According to HSE06+D3, tetragonal InAlSb2 (space group P-4m2) has a unit cell volume of 122.5 Å³, a number of atoms in the cell of 4 and a volume per atom of 30.63 Å³. At the DFT-PBEsol level, tetragonal Ba3Mg2 (space group P4/mmm) shows a unit cell volume of 432.9 Å³ and a number of formula units Z of 2. According to r²SCAN+U, MgMn2MoO6 (space group R3) has a unit cell volume (hexagonal axes) of 332.1 Å³ and a number of formula units Z of 3. At the DFT-PBEsol level, monoclinic PtAgO2 (space group P2/m) shows a unit cell volume (8 atoms) of 106.9 Å³. At the MACE-MPA-0 (machine-learned potential) level, orthorhombic W4IrPtNi2Al8 (space group Fmm2) (remark: doubtful: it relaxed to a cell whose proportions differ from the given one's by over 8%) shows a unit cell volume of 900.1 Å³ and a number of formula units Z of 4. According to DFT-r2SCAN, orthorhombic Rh6Ga5 (space group Immm) has a unit cell volume of 311.1 Å³, a number of atoms in the cell of 22 and a volume per atom of 14.14 Å³. At the DFT-PBEsol level, In4Al3GaP8 (space group P3m1) shows a unit cell volume of 363.5 Å³ and a number of atoms in the cell of 16. At the DFT-r2SCAN level, ErMn2O5 (space group Pbam) shows a unit cell volume (32 atoms) of 340.8 Å³ and a volume per atom of 10.65 Å³. According to DFT-r2SCAN, trigonal Pd2AuCuSn (space group P3m1) has a unit cell volume (5 atoms) of 89.34 Å³. According to DFT-r2SCAN, hexagonal La2HgThO6 (space group P63/mmc) has a unit cell volume of 350.4 Å³ and a number of atoms in the cell of 20. According to DFT-HSE06, orthorhombic La2PtSi3 (space group Pmm2) has a unit cell volume (6 atoms) of 130.7 Å³ and a volume per atom of 21.79 Å³. At the r²SCAN+D3(BJ) level, orthorhombic In3AlAs4 (space group Pmm2) shows a unit cell volume of 212.1 Å³ and a number of formula units Z of 1. According to DFT-PBE, trigonal InGaSb2 (space group P3m1) has a unit cell volume of 133.0 Å³, a number of atoms in the cell of 4 and a volume per atom of 33.26 Å³. At the r²SCAN+D3(BJ)-ATM level, tetragonal Sc3InN4 (space group P4/mmm) shows a unit cell volume of 93.02 Å³ and a number of atoms in the cell of 8. According to DFT-PBEsol, orthorhombic V2MoRu3Si3 (space group Amm2) has a unit cell volume (18 atoms) of 242.7 Å³. According to DFT-r2SCAN, orthorhombic ScGa (space group Cmcm) (remark: doubtful: two programs disagree under PBEsol) has a unit cell volume of 159.3 Å³, a number of formula units Z of 4 and a volume per atom of 19.91 Å³.